Q: What does r2SCAN give for ScHf2Ge2 in P4/mbm, no. 127?
A: The unit cell volume (10 atoms) is 190.3 Å³.

Task: estimate the r2SCAN result for PdNiGeSi in Pmn21, no. 31.
Answer: unit cell volume 112.7 Å³, number of atoms in the cell 8 and volume per atom 14.09 Å³

Q: What does r2SCAN+rVV10 give for MnSnSe4 in P-1?
A: The unit cell volume is 142.6 Å³ and the number of atoms in the cell is 6.

Q: What does r2SCAN give for Ba3Ag4Sn2 in C2/m, no. 12?
A: The unit cell volume is 578.8 Å³, the number of formula units Z is 2 and the volume per atom is 32.16 Å³.

Task: estimate the MEAM (force field) result for Fe3Ni2 in Pmna, no. 53.
Answer: unit cell volume 116.6 Å³ and number of formula units Z 2

Task: estimate the r2SCAN result for thortveitite-type Mg2As2O7 in C2/m.
Answer: unit cell volume (Z = 2) 259.8 Å³

Task: estimate the r2SCAN result for TiP2Se3S3 in P-1, no. 2.
Answer: unit cell volume (18 atoms) 455.2 Å³ and volume per atom 25.29 Å³

Q: What does r2SCAN+rVV10 give for C15H17NO2S in P-1?
A: The unit cell volume is 673.9 Å³ and the number of atoms in the cell is 72.

Q: What does MACE-MPA-0 (machine-learned potential) give for Pb2SeTe in P4mm, no. 99?
A: The unit cell volume is 133.4 Å³ and the number of formula units Z is 1.

Q: What does PBEsol give for TiWO5 in I4mm, no. 107?
A: The unit cell volume (Z = 2) is 243.5 Å³ and the volume per atom is 17.39 Å³.

Q: What does SG4 give for LaIr5Al2 in I4/mmm, no. 139?
A: The unit cell volume is 244.7 Å³, the number of atoms in the cell is 16 and the volume per atom is 15.29 Å³.

Q: What does r2SCAN give for Sr3Al2O6 in I4/mmm?
A: The unit cell volume is 283.6 Å³ and the number of atoms in the cell is 22.

Q: What does r2SCAN+U give for Rb4FeCrO8 in Pmn21, no. 31?
A: The unit cell volume (Z = 2) is 514.6 Å³ and the volume per atom is 18.38 Å³.

Q: What does r2SCAN give for RbBa2Ta3O10 in P4/mmm, no. 123?
A: The unit cell volume is 246.1 Å³ and the number of formula units Z is 1.

Q: What does PBEsol give for Cu2BeGeSe3Te in Cm, no. 8?
A: The unit cell volume (Z = 2) is 339.6 Å³.

Q: What does PBE give for SrPbF4 in R-3m, no. 166?
A: The unit cell volume (hexagonal axes) is 312.4 Å³ and the number of atoms in the cell is 18.

Task: estimate the LDA+SOC result for Sr4SeS3 in Cmmm.
Answer: unit cell volume 423.2 Å³, number of formula units Z 2 and volume per atom 26.45 Å³

Q: What does r2SCAN give for TiSi (titanium monosilicide) in Cmmm, no. 65?
A: The unit cell volume is 57.61 Å³ and the number of formula units Z is 2.

Q: What does r2SCAN+SOC give for WZrC2 in P-6, no. 174?
A: The unit cell volume (Z = 3) is 146.6 Å³.

Q: What does HSE06 give for Pb3MgSe4 in P4/mmm?
A: The unit cell volume (Z = 1) is 220.5 Å³.

Task: estimate the PBEsol result for LaMgPO in R-3m, no. 166.
Answer: unit cell volume (hexagonal axes, 24 atoms) 464.3 Å³ and volume per atom 19.34 Å³

Task: estimate the r2SCAN result for Pr2Ti3O9 in P-3c1, no. 165.
Answer: unit cell volume (Z = 2) 345.2 Å³

Q: What does PET-OMat-S (machine-learned potential) give for FeTi2S4 in Fd-3m?
A: The unit cell volume (56 atoms) is 1004 Å³ and the volume per atom is 17.92 Å³.

Q: What does PBE give for cubic potassium hexachlorotellurate(IV)?
A: The unit cell volume is 1125 Å³ and the number of atoms in the cell is 36.

Q: What does PBEsol give for GeSi2O6 in C222?
A: The unit cell volume (18 atoms) is 267.6 Å³.

Q: What does r2SCAN+rVV10 give for KH in Fm-3m?
A: The unit cell volume (Z = 4) is 177.4 Å³.

Q: What does PBEsol give for CsVAs2O7 in C2, no. 5?
A: The unit cell volume is 414.2 Å³ and the number of atoms in the cell is 22.

Task: estimate the LAK result for SnPbSi2 in P3m1, no. 156.
Answer: unit cell volume 120.1 Å³, number of formula units Z 1 and volume per atom 30.03 Å³

Task: estimate the PBE+D3(BJ) result for Zr3S2Se4 in P-3m1, no. 164.
Answer: unit cell volume 211.3 Å³ and number of formula units Z 1

Q: What does r2SCAN give for PtGeSi in P-62m, no. 189 (remark: doubtful: it relaxed to a cell whose proportions differ from the given one's by over 8%)?
A: The unit cell volume is 154.0 Å³, the number of atoms in the cell is 9 and the volume per atom is 17.11 Å³.

Task: estimate the r2SCAN result for Mn3Sb2 in Ibam.
Answer: unit cell volume (Z = 4) 428.4 Å³ and volume per atom 21.42 Å³

Q: What does MACE-MPA-0 (machine-learned potential) give for LaIrGa3 in Fmm2, no. 42?
A: The unit cell volume (20 atoms) is 408.5 Å³.